Task: estimate the r2SCAN+rVV10 result for tetragonal Au2Se (space group P4/nmm).
Answer: average on-site harmonic force constant for gold 104 N/m and average on-site harmonic force constant for selenium 127 N/m

Task: estimate the r2SCAN+SOC result for antiferroelectric orthorhombic sodium niobium oxide (space group Pbcm).
Answer: magnitude of the valence-band spin splitting 0.00 meV, valence-band spin-splitting coefficient α 0.00 eV Å, conduction-electron spin splitting 0.00 meV and coefficient α of the linear-in-k spin splitting in the conduction band 0.00 eV Å

Q: What does r2SCAN+SOC give for tetragonal ZnCoMg4 (space group I4/mcm)?
A: The Co orbital magnetic moment (spin quantization axis along c) is 0.080 μ_B and the orbital moment μL of Co for spins parallel to the a axis is 0.080 μ_B.

Q: What does HSE06 give for orthorhombic PdRbCsCl4 (space group Pmmm)?
A: The calculated minimum vertical gap between the valence and conduction bands is 3.28 eV and the calculated SOC-corrected band gap is 3.20 eV.

Q: What does r²SCAN give for hexagonal Al3Zr2C4 (space group P6_3/mmc)?
A: The Re(ε) at 633 nm is 8.8 and the imaginary part of the relative permittivity at 633 nm is 7.1.

Q: What does PBEsol give for orthorhombic GaNb (space group Cmcm)?
A: The cell parameter a is 3.508 Å, the lattice constant b is 9.877 Å, the c-axis lattice parameter is 3.733 Å, the density is 8.351 g/cm3 and the ⟨dNN⟩ is 2.527 Å.

Task: estimate the r2SCAN+U result for Cu2V3W(PO4)6 (space group P1).
Answer: magnetic moment at the W site 0.40 μ_B

Q: What does TASK give for orthorhombic Ni2Co2FeMn3 (space group C222)?
A: The total magnetic moment per atom is 2.27 μ_B/atom.

Task: estimate the DD-PBE0 result for rhombohedral TlRb2NaBr6 (space group R-3) (lattice parameters set to NaRb2TlCl6 values).
Answer: calculated lowest direct bandgap 3.451 eV

Task: estimate the r²SCAN result for ScNi2B2C (space group I4/mmm).
Answer: imaginary part of the interband dielectric function at 3 eV 12 and imaginary part of the interband dielectric function at 5 eV 8.1

Q: What does r2SCAN+SOC give for free holes in monoclinic rubidium hydrogen sulfide (RbSH) (space group P2_1/m)?
A: The maximum S²σ/τ at room temperature is 8.8 ×10¹⁰ W/(m K² s), the maximum S²σ/τ at 600 K is 21 ×10¹⁰ W/(m K² s) and the maximum S²σ/τ at 900 K is 29 ×10¹⁰ W/(m K² s).

Task: estimate the r2SCAN+rVV10 shifted to the HSE06 gap result for AgBi5Te8 (space group F-43m).
Answer: α at 589 nm (direct transitions only) 29 per μm and maximum theoretical PV efficiency for a 0.5-micrometer-thick absorber (direct absorption only) 25.4 %